Simulation summary

cubic BaTiO3 [Pm-3m] was studied in DFT-PBE, where its unit cell volume equals 65.97 Å³ and its number of atoms in the cell equals 5.
LiCd2GaS4 [I-42m] was studied in DFT-r2SCAN, where its unit cell volume (Z = 2) equals 363.3 Å³.
La4Lu3ScO12 [P-1] was studied in DFT-r2SCAN, where its unit cell volume equals 286.3 Å³ and its number of formula units Z equals 1.
Within r2SCAN+rVV10, Y3Pd2Si3 [Cmcm] is found to have a unit cell volume of 622.4 Å³ and a number of formula units Z of 4.
Hf2Nb3N5 [R-3m] was studied in PET-MAD-S 1.6 (machine-learned potential), where its unit cell volume (hexagonal axes) equals 336.0 Å³ and its number of atoms in the cell equals 30.
Mg4SiGe [R-3m] was studied in DFT-r2SCAN, where its unit cell volume (hexagonal axes, 18 atoms) equals 382.6 Å³.
NH4PBr4 [P-1] was studied in r2SCAN+D4, where its unit cell volume equals 419.2 Å³ and its number of formula units Z equals 2.
Within r2SCAN+rVV10, K2MgAu2 [Immm] is found to have a unit cell volume of 280.8 Å³ and a number of formula units Z of 2.
Cs2K2HgSb2 [R-3m] was studied in DFT-HSE06, where its unit cell volume (hexagonal axes, Z = 3) equals 1075 Å³.
Sr3OSe2 [C2/c] was studied in r2SCAN+rVV10, where its unit cell volume (48 atoms) equals 1315 Å³.
Sr2ZrAu3Sb4 [P-4m2] was studied in DFT (LDA), where its unit cell volume (10 atoms) equals 251.5 Å³.
low quartz (SiO2) was studied in MACE-MPA-0 (machine-learned potential), where its unit cell volume equals 120.3 Å³ and its number of atoms in the cell equals 9.
Within DFT-PBE, CdMnS2 [I-42d] is found to have a unit cell volume of 373.5 Å³ and a number of formula units Z of 4.
Sb2TeS2 [R3m] was studied in r2SCAN+rVV10, where its unit cell volume (hexagonal axes, 15 atoms) equals 403.1 Å³.
Within DFT (LDA), YNiP2 [I-4m2] is found to have a unit cell volume (Z = 2) of 126.7 Å³ and a volume per atom of 15.83 Å³.
Y3Ti4O12 [Pnma] was studied in r2SCAN+U, where its unit cell volume equals 872.5 Å³ and its number of formula units Z equals 4.
LiMnIn4Se8 [R3m] was studied in r2SCAN+rVV10, where its unit cell volume (hexagonal axes) equals 1043 Å³, its number of atoms in the cell equals 42 and its volume per atom equals 24.84 Å³.
Sr2Mn3As2O2 [I-4m2] was studied in HISS, where its unit cell volume equals 334.8 Å³ and its number of atoms in the cell equals 18.
AlVO4 [Fd-3m] was studied in PET-MAD-S 1.6 (machine-learned potential), where its unit cell volume (48 atoms) equals 523.6 Å³ and its volume per atom equals 10.91 Å³.
TaNbO5 [P2/m] was studied in DFT-PBEsol, where its unit cell volume equals 242.3 Å³ and its number of atoms in the cell equals 14.
Within DFT-PBEsol, KCaAs [P4/nmm] is found to have a unit cell volume (6 atoms) of 194.3 Å³.
Within rVV10, Hf2MnFeIr2Al2 [P-4m2] is found to have a unit cell volume of 121.2 Å³ and a number of atoms in the cell of 8.
KNaPb2O3 [R32] was studied in DFT-r2SCAN, where its unit cell volume (hexagonal axes, 21 atoms) equals 425.5 Å³ and its volume per atom equals 20.26 Å³.
NaReCl6 [R-3] was studied in DFT-r2SCAN (remark: doubtful: two programs disagree under PBEsol), where its unit cell volume (hexagonal axes) equals 658.7 Å³, its number of atoms in the cell equals 24 and its volume per atom equals 27.45 Å³.
SiTe [Cmc21] was studied in rVV10, where its unit cell volume (8 atoms) equals 234.1 Å³.
La3Sb2Te [P-3m1] was studied in SG4, where its unit cell volume (6 atoms) equals 198.6 Å³.
V6Ir3Rh [Amm2] was studied in DFT-PBEsol, where its unit cell volume equals 265.9 Å³ and its number of formula units Z equals 2.
Within DFT-r2SCAN, KBaLaTeO6 [P2_1] is found to have a unit cell volume of 316.2 Å³, a number of formula units Z of 2 and a volume per atom of 15.81 Å³.
Within DFT-r2SCAN, Ca2GaTaO6 [C2/m] is found to have a unit cell volume (Z = 2) of 230.6 Å³ and a volume per atom of 11.53 Å³.
LiMnSe2 [I4_1/amd] was studied in DFT-r2SCAN, where its unit cell volume equals 303.8 Å³ and its number of formula units Z equals 4.
Within PET-MAD-S 1.6 (machine-learned potential), NaBC [P6_3/mmc] is found to have a unit cell volume of 56.12 Å³ and a number of formula units Z of 2.
GeSiO4 [Cmmm] was studied in PET-OMAD-S (machine-learned potential), where its unit cell volume equals 103.4 Å³ and its number of formula units Z equals 2.